crystal  symmetry  theory  cell volume [Å³]  number of atoms in the cell
Ba2TiRuO6 (barium titanium ruthenium oxide)  P4/mmm  PBE  130.6  10